## Y₂Zn₆Sn₃ (P-62m, no. 189)
r²SCAN results
unit cell volume (Z = 1): 225.1 Å³

## double perovskite Ba₂YSbO₆
TPSS results
unit cell volume (40 atoms): 604.4 Å³

## Ir₄Ni₅ (I4/mmm, no. 139)
r²SCAN results
unit cell volume (18 atoms): 228.8 Å³
volume per atom: 12.71 Å³

## TaNbN₂ (Imm2, no. 44)
vdW-DF2 results
unit cell volume: 92.86 Å³
number of formula units Z: 2

## Nb4Al2CN (P-3m1)
PET-MAD-S 1.6 (machine-learned potential) results
unit cell volume (8 atoms): 114.3 Å³
volume per atom: 14.28 Å³

## omega-phase titanium
EAM (force field) results
unit cell volume (3 atoms): 54.32 Å³

## NaLaSeS (R3m, no. 160)
r²SCAN+rVV10 results
unit cell volume (hexagonal axes, Z = 3): 318.5 Å³

## Sr₂PdP₂ (C2/m, no. 12)
r²SCAN results
unit cell volume: 476.4 Å³
number of atoms in the cell: 20

## Rb₂AgCrF₆ (Fm-3m, no. 225)
PBE results
unit cell volume: 672.8 Å³
number of formula units Z: 4

## CO2 (P42/mnm)
LDA results
unit cell volume (6 atoms): 74.05 Å³
volume per atom: 12.34 Å³

## SrLi₂Au₂Al₂ (R-3m, no. 166)
r²SCAN results
unit cell volume (hexagonal axes): 442.1 Å³
number of formula units Z: 3
volume per atom: 21.05 Å³

## Li₂HgGeS₂Te₂ (Fmm2, no. 42)
HSE06 results
unit cell volume: 831.4 Å³
number of atoms in the cell: 32

## BeFeO₄ (I-4, no. 82)
PBE results
unit cell volume: 166.8 Å³
number of atoms in the cell: 12
volume per atom: 13.90 Å³

## calcium hydride fluoride (P4/nmm, no. 129)
SCAN+rVV10 results
unit cell volume (6 atoms): 79.72 Å³
volume per atom: 13.29 Å³

## TlInP₂ (R3m, no. 160)
r²SCAN results
unit cell volume (hexagonal axes): 319.4 Å³
number of atoms in the cell: 12
volume per atom: 26.62 Å³

## Pd₂AuCoSn₄ (P-3m1, no. 164)
MACE-MPA-0 (machine-learned potential) results
unit cell volume (8 atoms): 163.3 Å³

## Rb₂BiF₅ (P4mm, no. 99)
r²SCAN results
unit cell volume: 211.6 Å³
number of formula units Z: 1

## sodium hexachlorozirconate (R-3, no. 148)
HSE06+D3 results
unit cell volume (hexagonal axes, 27 atoms): 669.6 Å³

## HgCr2S4 (Fd-3m)
PBE results
unit cell volume (56 atoms): 1102 Å³

## dipotassium tungstate (C2/m, no. 12)
r²SCAN results
unit cell volume: 511.3 Å³
number of atoms in the cell: 28

## CaCu₂O₂ (I4₁/amd, no. 141)
r²SCANh results
unit cell volume (Z = 4): 260.6 Å³

## scandium oxysulfide (Immm, no. 71)
r²SCAN results
unit cell volume: 156.8 Å³
number of formula units Z: 2

## Ag₃Au₃Sn₄Sb₄ (P-1, no. 2)
PBEsol results
unit cell volume (Z = 1): 332.7 Å³

## SbSeS (Cm, no. 8)
HSE06+D3(BJ) results
unit cell volume: 298.4 Å³
number of formula units Z: 4
volume per atom: 24.87 Å³

## Au₂CuSn₃ (P-3m1, no. 164)
PBE results
unit cell volume (Z = 2): 267.3 Å³

## Zr₃S₅Te (P3m1, no. 156)
rVV10 results
unit cell volume (Z = 1): 219.4 Å³

## Ti₄CN₃ (R-3m, no. 166)
r²SCAN results
unit cell volume (hexagonal axes): 231.4 Å³
number of atoms in the cell: 24

## AuAsO4 (I-4)
LDA results
unit cell volume (12 atoms): 156.4 Å³

## Hg₂CdZnS₄ (I-4, no. 82)
r²SCAN+rVV10 results
unit cell volume: 379.2 Å³
number of atoms in the cell: 16

## SbAlPAs (I4₁md, no. 109)
PBEsol results
unit cell volume (Z = 4): 320.6 Å³
volume per atom: 20.04 Å³

## MnNiCu (I4mm, no. 107)
r²SCAN results
unit cell volume: 72.05 Å³
number of atoms in the cell: 6
volume per atom: 12.01 Å³

## SnPbSi (Imm2, no. 44)
r²SCAN+SOC results
unit cell volume: 375.6 Å³
number of formula units Z: 4
volume per atom: 31.30 Å³